Computed values

r2SCAN+U gives MgMnO(AsO4) in P2_12_12_1 a linear pressure coefficient of E_g of 14.6 meV/GPa, a computed band gap volume deformation potential of -0.81 eV, a computed direct-gap volume deformation potential a_V of -0.81 eV, a d ln μ/d ln V of the magnetic moment μ of 0.09 and an inverse volume compressibility of 55.7 GPa.
HSE06 gives W2MoTe2S4 in P-6m2 a computed band gap of 0.18 eV.
r2SCAN+rVV10 predicts that C10H12Cl2CuO6 in C2/c has a mean-field transition temperature T_MF of 19 K, a Weiss temperature θ_W of -19 K, a width of the magnon spectrum of 9.9 meV and a maximum magnon velocity of 11 km s⁻¹.
r2SCAN gives the europium tantalum nitride Eu3Ta2N6 in I4/mmm a N-site μ_spin magnitude (incl. SOC) of 0.13 μB and a total spin magnetic moment with spin-orbit coupling of 18.93 μB per formula unit.